RhW2 (I4/mmm) | r²SCAN | volume-normalized absorption cross section of a small nanosphere in water (400–700 nm) 8.4 μm²/μm³ | volume-normalized absorption cross section of a small nanosphere in water (700–1350 nm) 2.9 μm²/μm³
Co4TaSc (F-43m) | r²SCAN | volume-normalized absorption cross section of a small nanosphere in water (400–700 nm) 11 μm²/μm³ | volume-normalized absorption cross section of a small nanosphere in water (700–1350 nm) 3.5 μm²/μm³
Al3Ag7Ca2 (P2/m) | r²SCAN | volume-normalized absorption cross section of a small nanosphere in water (400–700 nm) 31 μm²/μm³ | volume-normalized absorption cross section of a small nanosphere in water (700–1350 nm) 3.5 μm²/μm³
Ir3Rh5 (Pmm2) | r²SCAN | volume-normalized absorption cross section of a small nanosphere in water (400–700 nm) 6.4 μm²/μm³ | volume-normalized absorption cross section of a small nanosphere in water (700–1350 nm) 1.6 μm²/μm³
PdRh3Ca2Sb4 (P-4m2) | r²SCAN | volume-normalized absorption cross section of a small nanosphere in water (400–700 nm) 29 μm²/μm³ | volume-normalized absorption cross section of a small nanosphere in water (700–1350 nm) 6.8 μm²/μm³
Ir2W (Cmcm) | r²SCAN | volume-normalized absorption cross section of a small nanosphere in water (400–700 nm) 8.0 μm²/μm³ | volume-normalized absorption cross section of a small nanosphere in water (700–1350 nm) 3.1 μm²/μm³
La6AsSe2S3 (C2/m) | r2SCAN+rVV10 | volume-normalized absorption cross section of a small nanosphere in water (400–700 nm) 22 μm²/μm³ | volume-normalized absorption cross section of a small nanosphere in water (700–1350 nm) 26 μm²/μm³
Ga4Au4Ba3 (Immm) | r²SCAN | volume-normalized absorption cross section of a small nanosphere in water (400–700 nm) 31 μm²/μm³ | volume-normalized absorption cross section of a small nanosphere in water (700–1350 nm) 5.4 μm²/μm³
SrLa2GaN (P4/mmm) | r2SCAN+rVV10 | volume-normalized absorption cross section of a small nanosphere in water (400–700 nm) 21 μm²/μm³ | volume-normalized absorption cross section of a small nanosphere in water (700–1350 nm) 6.0 μm²/μm³
Sn3Y5S (P6_3/mcm) | r²SCAN | volume-normalized absorption cross section of a small nanosphere in water (400–700 nm) 15 μm²/μm³ | volume-normalized absorption cross section of a small nanosphere in water (700–1350 nm) 6.1 μm²/μm³
LiHg3 (P63/mmc) | r²SCAN | volume-normalized absorption cross section of a small nanosphere in water (400–700 nm) 11 μm²/μm³ | volume-normalized absorption cross section of a small nanosphere in water (700–1350 nm) 3.6 μm²/μm³
ZnNbTa2 (P2_1/m) | r²SCAN | volume-normalized absorption cross section of a small nanosphere in water (400–700 nm) 15 μm²/μm³ | volume-normalized absorption cross section of a small nanosphere in water (700–1350 nm) 4.2 μm²/μm³
Zn4Au4La3 (Immm) | r²SCAN | volume-normalized absorption cross section of a small nanosphere in water (400–700 nm) 21 μm²/μm³ | volume-normalized absorption cross section of a small nanosphere in water (700–1350 nm) 5.0 μm²/μm³
InAg3 (C2/m) | r²SCAN | volume-normalized absorption cross section of a small nanosphere in water (400–700 nm) 16 μm²/μm³ | volume-normalized absorption cross section of a small nanosphere in water (700–1350 nm) 2.5 μm²/μm³
NiRh3Zn4 (P4/mmm) | r²SCAN | volume-normalized absorption cross section of a small nanosphere in water (400–700 nm) 20 μm²/μm³ | volume-normalized absorption cross section of a small nanosphere in water (700–1350 nm) 6.5 μm²/μm³
La2SeS (P4/mmm) | r2SCAN+rVV10 | volume-normalized absorption cross section of a small nanosphere in water (400–700 nm) 42 μm²/μm³ | volume-normalized absorption cross section of a small nanosphere in water (700–1350 nm) 14 μm²/μm³
NiCu (Pmmn) | r²SCAN | volume-normalized absorption cross section of a small nanosphere in water (400–700 nm) 18 μm²/μm³ | volume-normalized absorption cross section of a small nanosphere in water (700–1350 nm) 4.1 μm²/μm³
PtLa4Te3 (Cmmm) | r2SCAN+rVV10 | volume-normalized absorption cross section of a small nanosphere in water (400–700 nm) 10 μm²/μm³ | volume-normalized absorption cross section of a small nanosphere in water (700–1350 nm) 14 μm²/μm³
MgSc4C2S (P-6m2) | r²SCAN | volume-normalized absorption cross section of a small nanosphere in water (400–700 nm) 18 μm²/μm³ | volume-normalized absorption cross section of a small nanosphere in water (700–1350 nm) 10 μm²/μm³
Ru2Ca3Ge4 (C2/m) | r²SCAN | volume-normalized absorption cross section of a small nanosphere in water (400–700 nm) 16 μm²/μm³ | volume-normalized absorption cross section of a small nanosphere in water (700–1350 nm) 6.8 μm²/μm³
MgPdSn3 (C2/m) | r²SCAN | volume-normalized absorption cross section of a small nanosphere in water (400–700 nm) 11 μm²/μm³ | volume-normalized absorption cross section of a small nanosphere in water (700–1350 nm) 3.1 μm²/μm³
Be5Pd (F-43m) | r²SCAN | volume-normalized absorption cross section of a small nanosphere in water (400–700 nm) 14 μm²/μm³ | volume-normalized absorption cross section of a small nanosphere in water (700–1350 nm) 3.7 μm²/μm³
Tl2Mg6Ba (P4/mmm) | r²SCAN | volume-normalized absorption cross section of a small nanosphere in water (400–700 nm) 13 μm²/μm³ | volume-normalized absorption cross section of a small nanosphere in water (700–1350 nm) 3.7 μm²/μm³
AuCuSbTe (R-3m) | r²SCAN | volume-normalized absorption cross section of a small nanosphere in water (400–700 nm) 33 μm²/μm³ | volume-normalized absorption cross section of a small nanosphere in water (700–1350 nm) 4.4 μm²/μm³
AlBa2 (I4/mmm) | r2SCAN+rVV10 | volume-normalized absorption cross section of a small nanosphere in water (400–700 nm) 34 μm²/μm³ | volume-normalized absorption cross section of a small nanosphere in water (700–1350 nm) 8.9 μm²/μm³
AlNi3Y4 (Pmm2) | r²SCAN | volume-normalized absorption cross section of a small nanosphere in water (400–700 nm) 21 μm²/μm³ | volume-normalized absorption cross section of a small nanosphere in water (700–1350 nm) 5.3 μm²/μm³
ZnNiSr (P-6m2) | r²SCAN | volume-normalized absorption cross section of a small nanosphere in water (400–700 nm) 19 μm²/μm³ | volume-normalized absorption cross section of a small nanosphere in water (700–1350 nm) 7.0 μm²/μm³
GaZnBa (Cmce) | r²SCAN | volume-normalized absorption cross section of a small nanosphere in water (400–700 nm) 26 μm²/μm³ | volume-normalized absorption cross section of a small nanosphere in water (700–1350 nm) 6.1 μm²/μm³
Al2DySi2 (P-3m1) | r²SCAN | volume-normalized absorption cross section of a small nanosphere in water (400–700 nm) 12 μm²/μm³ | volume-normalized absorption cross section of a small nanosphere in water (700–1350 nm) 6.9 μm²/μm³
Al4La3Ge4 (C2/m) | r²SCAN | volume-normalized absorption cross section of a small nanosphere in water (400–700 nm) 14 μm²/μm³ | volume-normalized absorption cross section of a small nanosphere in water (700–1350 nm) 4.6 μm²/μm³
PtMnTi2C (P4/mmm) | r²SCAN | volume-normalized absorption cross section of a small nanosphere in water (400–700 nm) 12 μm²/μm³ | volume-normalized absorption cross section of a small nanosphere in water (700–1350 nm) 6.2 μm²/μm³
Pt4TiHf3 (Pm) | r²SCAN | volume-normalized absorption cross section of a small nanosphere in water (400–700 nm) 14 μm²/μm³ | volume-normalized absorption cross section of a small nanosphere in water (700–1350 nm) 5.1 μm²/μm³